Calculated properties

r2SCAN+U gives the (201) surface of SrCr2O4 (Pmmn) (ending in Sr (out of SrO8) over 8 O (out of SrO8) and Sr2Cr8) a local moment on the chromium atoms nearest the surface of 2.32 Bohr magnetons.
the study of a defect (r2SCAN, against HSE06's band edges) gives Ag_i in ordered Mg2.5Zn0.5N2 (Pmmn) a defect formation energy (DFE) with EF at the center of the band gap, under defect-favoring growth conditions of 1.89 eV and a midgap interstitial formation energy E_form relative to the elemental phase of 1.70 eV.
r2SCAN meta-GGA gives W_Ti in a-SrTiO3 (mean over sites) (remark: the same calculation in HSE06 failed its lab check; a learned potential made the glass) a charge-state transition level (2+/+) referenced to the VBM of 2.59 eV, a charge-state transition level (+/0) referenced to the VBM of 2.96 eV and an acceptor ionization energy (0/−) of 3.36 eV.
r2SCAN meta-GGA gives CaLa2Ni2 (P4/mbm) (remark: elastically unstable) an elastic constant C11 of 24.7 GPa, an elastic constant C12 of 66.5 GPa, an elastic constant C13 of 36.1 GPa, an elastic constant C33 of 60.0 GPa, an elastic constant C44 of 10.2 GPa and an elastic constant C66 of 8.6 GPa.